Crystal  Symmetry  Case  Theory  Result  expt.
B1 rubidium iodide  -  -  B3LYP  shear modulus (isotropic average) 4.90 GPa; polycrystalline Young's modulus E 12.4 GPa; isotropic Poisson's ratio 0.267; elastic tensor component C11 20.1 GPa; elastic tensor component C12 3.2 GPa; elastic tensor component C13 3.2 GPa  shear modulus 4.9 GPa (polycrystal, 298 K), Young's modulus 13 GPa (polycrystal, 298 K), Poisson's ratio 0.31 (polycrystal, 298 K), C11 25.6 GPa (rock-salt, single crystal, 300 K), C12 3.6 GPa (NaCl structure, single crystal, 4.2 K, adiabatic)
Co(0001) deposited on HfSiO4(100) (zircon structure)  -  -  r2SCAN+rVV10  interfacial separation 1.84 Å  -
SnS2  R-3m  at 600 K  r2SCAN+rVV10  median mean free path (MFP) of heat-conducting phonons 21 nm; median velocity of the phonons responsible for heat conduction 3.1 km/s; median lifetime of heat-carrying phonons 6.4 ps  -
C-type gadolinium(III) oxide  -  -  r2SCAN (on a learned potential's structures, which DFT didn't relax again where its forces were small, with any size correction from that potential's own relaxations)  V_O hopping barrier E_mig for the easiest percolating pathway 0.98 eV  -
Zn4CoMnGe3Te9  Cm  -  LDA+U, by the generalised Bloch theorem  spin-spiral wavelength λ (generalised Bloch theorem) 10 Å  -
ScFeGa3  Pm-3m  -  r2SCAN meta-GGA  orbital-resolved DOS at EF for Sc 3d (eV⁻¹ per Sc atom) 0.35; orbital-resolved DOS at EF for Fe 3d (eV⁻¹ per Fe atom) 0.98; orbital-resolved DOS at EF for Ga 4s (eV⁻¹ per Ga atom) 0.034; orbital-resolved DOS at EF for Ga 4p (eV⁻¹ per Ga atom) 0.16  -
MnPt12Sb3  P4/mmm  -  r2SCAN meta-GGA  magnetic moment 0.00 Bohr magnetons per atom  -
LiHF  Fmmm  -  HSE06 hybrid DFT  computed bandgap energy 9.39 eV  -
SnGeSSe3  P21/m  biaxially strained by +4.5% in the (100) plane  optPBE-vdW  volume per atom 25.8 A^3/atom  -
WRhB  Cmcm  -  r2SCAN meta-GGA  reflectance at 450 nm 58 %; reflectance at 550 nm 58 %; reflectance at 633 nm 63 %; reflectance at 650 nm 64 %  -
ThCr2Si2-type PrCo2Si2  -  -  r2SCAN meta-GGA  shear modulus G 86.4 GPa; Young's modulus of elasticity 210 GPa; Poisson's ratio σ 0.22; theoretical density 6.65 g/cc; bulk modulus 123 GPa; universal elastic anisotropy (AU) 0.56  -
PbHf3O8  P2  -  r2SCAN shifted to the HSE06 gap  refractive index nb at 589 nm 2.12; refractive index along the a axis at 589 nm 2.16; c-axis refractive index at 589 nm 2.19  -
AuRhGe2S6  C2/c  -  r2SCAN+rVV10  theoretical density 5.01 g/cc; decomposition energy (negative if stable) 62 meV/atom; cohesive energy 3.99 eV per atom  -
ScNiB4  Pbam  -  r2SCAN meta-GGA  theoretical density 4.66 g/cc; decomposition energy (negative if stable) -27 meV/atom; cohesive energy 6.18 eV per atom; density of states at the Fermi energy 0.29 per eV per atom  -
TiMnRu2  P4/mmm  -  HSE06 hybrid DFT  lowest zone-center optical phonon frequency (negative if imaginary) 154.3 cm^-1  -
Cs2K2Au2O  C2/m  -  r2SCAN meta-GGA  occupation n_2p per O atom 5.4; normalized first moment of the occupied O 2p projected density of states about the VBM -0.30 eV  -
Hf2AlSi2  Immm  -  r2SCAN meta-GGA  elastic constant C11 244 GPa; elastic constant C12 119 GPa; elastic constant C13 98.4 GPa; elastic constant C22 201 GPa; elastic constant C23 83.5 GPa; elastic constant C33 299 GPa  -
Pb2CoWO6  C2/m  -  r2SCAN+U  K0 149 GPa  -
MgInGaF6  P312  -  HSE06 hybrid DFT  computed bandgap energy 4.84 eV  -
barium platinate  Pbca  -  HSE06 hybrid DFT  computed bandgap energy 3.69 eV  -
TiNb2  P-3m1  -  r2SCAN+Gutzwiller  mass enhancement in the Gutzwiller approximation 1.05; Gutzwiller linear specific-heat coefficient γ per f.u. 9.7 mJ/(mol K²); RMS local magnetic moment along one axis on the most magnetic site (Gutzwiller approximation) 1.70 μB  -
Ni2AsTe  P-6m2  -  r2SCAN meta-GGA  principal EFG component Vzz at the Ni site -1.69 ×10²¹ V/m²; Ni-site field-gradient asymmetry parameter 0.00; size of the Ni NMR quadrupolar coupling CQ 6.64 MHz; highest pure quadrupole resonance frequency of nickel 3.32 MHz; principal EFG component Vzz at the As site 6.99 ×10²¹ V/m²; As-site field-gradient asymmetry parameter 0.00  -
trigonal BaSb2O6(10-12) grown on orthorhombic SrBi2Ta2O9(100)  -  -  r2SCAN+rVV10  work per unit area to separate the interface into two free surfaces 1.25 J/m²; minimum distance across the interface d_min 2.02 Å; interface dipole Δ 2.10 eV  -
(001) yttrium indate surface  Pnma  8.2 Å thin film  HSE06 hybrid DFT  computed minimum direct band gap 3.440 eV  -